Computed values

Crystal & Space group & System & Functional & Remark & Result \\
\hline
rhombohedral Na$_2$TeCl$_6$ & R$\bar{3}$, No. 148 & - & r2SCAN shifted to the HSE06 gap+SOC & - & refractive index at 589 nm (across c) 2.13; refractive index at 589 nm (along c) 2.11 \\
rhombohedral TlLuTe$_2$ & R$\bar{3}$m, No. 166 & Pb on the Tl site (PbTl), in the growth that favours it most & r2SCAN+rVV10 with HSE06 band edges & further charges may be stable & formation energy with Fermi level at valence band top (charge +1) 0.42 eV \\
orthorhombic Si$_2$CN$_4$ & Aea2, No. 41 & +0.5% biaxial strain in the (001) plane & GFN1-xTB (tight binding) & - & volume 14.4 Å³ per atom \\
orthorhombic CrSCl & Pmmn, No. 59 & - & rev-vdW-DF2 & - & lattice constant a 3.427 Å; lattice constant b 4.728 Å; lattice constant c 7.320 Å; density 3.346 g/cm³; mean distance to the nearest neighbour 2.363 Å \\
La5YIn2N2 & I4/mmm & - & r2SCAN meta-GGA & - & lowest optical phonon at the zone centre (negative if imaginary) 40.04 cm⁻¹ \\
CaZn11Al & C2/m & - & r2SCAN meta-GGA & - & absorption of a small sphere in water (400 to 700 nm) 7.6 μm²/μm³; absorption of a small sphere in water (700 to 1350 nm) 2.6 μm²/μm³ \\
monoclinic RbTaO$_3$ & - & N on the O site (NO), site 4i at 0.12 0 0.45 & r2SCAN with HSE06 band edges & further charges may be stable & unpaired electrons (charge +3) 0.00; unpaired electrons (charge +2) 1; unpaired electrons (charge 0) 1; unpaired electrons (charge -1) 0.00 \\
triclinic Co$_4$FePtNi$_{12}$ & P$\bar{1}$, No. 2 & - & r2SCAN meta-GGA & - & energy of formation -0.03 eV per atom \\
monoclinic SrSnV$_2$O$_8$ & C2/c, No. 15 & at 300 K & r2SCAN meta-GGA & - & frequency below which heat is carried in 100 nm grains (50%) 63 cm-1; frequency below which heat is carried in 100 nm grains (90%) 358 cm-1 \\
monoclinic TlTaPS$_5$ & C2/m, No. 12 & - & r2SCAN+rVV10 & - & band centre from the valence band top (filled shells, S 3p) -3.49 eV \\
Tl2PdHgBr6 & C2/m & on the lattice of Tl2PdHgCl6 & HSE06 hybrid DFT & - & calculated band gap 2.04 eV \\
Bi2Cu2InO4Se2 & I4/mmm & - & r2SCAN+rVV10 & - & field gradient Vzz (O) -3.53 ×10²¹ V/m²; field gradient's asymmetry (O) 0.88; quadrupole coupling size (O) 2.19 MHz; highest NQR line (O) 0.589 MHz; field gradient Vzz (Se) -4.72 ×10²¹ V/m²; field gradient's asymmetry (Se) 0.00 \\
tetragonal Ca$_2$Zn & I4/mmm, No. 139 & - & r2SCAN meta-GGA & - & plasma frequency 4.71 eV; rms Fermi velocity 5.73 ×10⁵ m/s; resistivity times mean free path 14.1 ×10⁻¹⁶ Ω m²; lowest plasma frequency 4.64 eV; highest plasma frequency 4.84 eV; resistivity times mean free path along best axis 13.2 ×10⁻¹⁶ Ω m² \\
tetragonal La$_2$Ni$_4$RhSi$_3$ & P$\bar{4}$m2, No. 115 & - & r2SCAN meta-GGA & - & width of hyperbolic range 0.00 eV; mean interband ε2 from 800 to 2500 nm 31 \\
R-3m Ba3P2O8(0001) on Ibam SiSe2(100) & - & - & r2SCAN+rVV10 & - & work of separation 0.153 J/m²; shortest distance across 3.56 Å; interface dipole -0.0887 eV \\
tetragonal ScZn$_2$Al & P4/mmm, No. 123 & on the lattice of ScZn2Ga & r2SCAN meta-GGA & - & resistivity from phonons at 300 K (in the basal plane) 14.48 μΩ cm; resistivity from phonons at 300 K (along c) 13.02 μΩ cm; electron-phonon coupling constant λ 0.443; electrons' mean free path at 300 K 7.013 nm \\